DFT results

At the r2SCAN + spin-orbit coupling level, holes in Mg<sub>5</sub>Se<sub>4</sub>S (Immm, #71) shows a maximum PF/τ at 300 K of 6.6 ×10¹⁰ W/(m K² s), a maximum PF/τ at 600 K of 21 ×10¹⁰ W/(m K² s) and a maximum PF/τ at 900 K of 42 ×10¹⁰ W/(m K² s).
According to r2SCAN + spin-orbit coupling, holes in AgAlGeS4 (I-4) has a maximum PF/τ at 300 K of 18 ×10¹⁰ W/(m K² s), a maximum PF/τ at 600 K of 32 ×10¹⁰ W/(m K² s) and a maximum PF/τ at 900 K of 34 ×10¹⁰ W/(m K² s).
According to r2SCAN + spin-orbit coupling, holes in X1-Y<sub>2</sub>SiO<sub>5</sub> has a maximum PF/τ at 300 K of 11 ×10¹⁰ W/(m K² s), a maximum PF/τ at 600 K of 11 ×10¹⁰ W/(m K² s) and a maximum PF/τ at 900 K of 10 ×10¹⁰ W/(m K² s).
According to r2SCAN + spin-orbit coupling, holes in antiperovskite Ca<sub>3</sub>SnO (remark: The undoped crystal's own electrons and holes change the coefficient by 10 μV/K or more up to 10¹⁸ per cm³ at 300 K, up to 10¹⁹ at 600 K and up to 10¹⁹ at 900 K, and the second set's often at heavier doping and lower temperature too. Those values hang on the gap, and on giving electrons and holes the same relaxation time. r2SCAN usually makes a gap too narrow. HSE06 gives these bands a gap of 0.23 eV) has a maximum PF/τ at 300 K of 3.3 ×10¹⁰ W/(m K² s), a maximum PF/τ at 600 K of 13 ×10¹⁰ W/(m K² s) and a maximum PF/τ at 900 K of 28 ×10¹⁰ W/(m K² s).
According to r2SCAN + spin-orbit coupling, holes in Zn<sub>2</sub>SnSiAs<sub>4</sub> (I-42m, #121) (remark: The undoped crystal's own electrons and holes change the coefficient by 10 μV/K or more up to 10¹⁹ per cm³ at 600 K and up to 10¹⁹ at 900 K, and the second set's often at heavier doping and lower temperature too. Those values, of which some even have their sign reversed, hang on the gap, and on giving electrons and holes the same relaxation time. r2SCAN usually makes a gap too narrow. HSE06 gives these bands a gap of 0.69 eV) has a maximum S²σ/τ at 300 K for abs(S) ≥ 100 μV/K of 7.2 ×10¹⁰ W/(m K² s) and a maximum S²σ/τ at 600 K for abs(S) ≥ 100 μV/K of 32 ×10¹⁰ W/(m K² s).
At the HSE06 + spin-orbit coupling level, holes in LiLa<sub>2</sub>VO<sub>6</sub> (P-1, #2) shows a maximum PF/τ at 300 K of 21 ×10¹⁰ W/(m K² s), a maximum PF/τ at 600 K of 33 ×10¹⁰ W/(m K² s) and a maximum PF/τ at 900 K of 35 ×10¹⁰ W/(m K² s).
At the HSE06 + spin-orbit coupling level, holes in Sr<sub>3</sub>CaSe<sub>4</sub> (Cmmm, #65) shows a maximum PF/τ at 300 K of 6.1 ×10¹⁰ W/(m K² s), a maximum PF/τ at 600 K of 16 ×10¹⁰ W/(m K² s) and a maximum PF/τ at 900 K of 30 ×10¹⁰ W/(m K² s).
According to r2SCAN + spin-orbit coupling, p-type carriers in Ag2CuPTe4 (I-4) (remark: The undoped crystal's own electrons and holes change the coefficient by 10 μV/K or more up to 10¹⁹ per cm³ at 300 K, up to 10²⁰ at 600 K and up to 10²⁰ at 900 K, and the second set's often at heavier doping and lower temperature too. Those values hang on the overlap, and on giving electrons and holes the same relaxation time. r2SCAN can close a real gap. HSE06 gives these bands a gap of 0.37 eV) has a maximum PF/τ at 300 K of 6.8 ×10¹⁰ W/(m K² s), a maximum PF/τ at 600 K of 23 ×10¹⁰ W/(m K² s) and a maximum PF/τ at 900 K of 39 ×10¹⁰ W/(m K² s).
At the HSE06 + spin-orbit coupling level, conduction electrons in CaBi<sub>2</sub>Ta<sub>2</sub>O<sub>9</sub> (Cmc2<sub>1</sub>, #36) shows a maximum PF/τ at 300 K of 4.5 ×10¹⁰ W/(m K² s), a maximum PF/τ at 600 K of 14 ×10¹⁰ W/(m K² s) and a maximum PF/τ at 900 K of 26 ×10¹⁰ W/(m K² s).
At the r2SCAN + spin-orbit coupling level, electrons in ε-Ag2V4O11 (C2/m) (remark: The undoped crystal's own electrons and holes change the coefficient by 10 μV/K or more up to 10¹⁸ per cm³ at 600 K and up to 10¹⁹ at 900 K, and the second set's often at heavier doping and lower temperature too. Those values hang on the gap, and on giving electrons and holes the same relaxation time. r2SCAN usually makes a gap too narrow. HSE06 gives these bands a gap of 1.87 eV) shows a maximum PF/τ at 300 K of 10 ×10¹⁰ W/(m K² s), a maximum PF/τ at 600 K of 16 ×10¹⁰ W/(m K² s) and a maximum PF/τ at 900 K of 20 ×10¹⁰ W/(m K² s).
At the HSE06 + spin-orbit coupling level, holes in CuCoPtS4 (Imma) shows a maximum S²σ/τ at 300 K for abs(S) ≥ 100 μV/K of 11 ×10¹⁰ W/(m K² s).
At the r2SCAN + spin-orbit coupling level, conduction electrons in Sc<sub>2</sub>TeSe<sub>2</sub> (Immm, #71) (remark: The undoped crystal's own electrons and holes change the coefficient by 10 μV/K or more up to 10¹⁹ per cm³ at 900 K, and the second set's often at heavier doping and lower temperature too. Those values hang on the gap, and on giving electrons and holes the same relaxation time. r2SCAN usually makes a gap too narrow. HSE06 gives these bands a gap of 1.16 eV) shows a maximum PF/τ at 300 K of 14 ×10¹⁰ W/(m K² s), a maximum PF/τ at 600 K of 36 ×10¹⁰ W/(m K² s) and a maximum PF/τ at 900 K of 63 ×10¹⁰ W/(m K² s).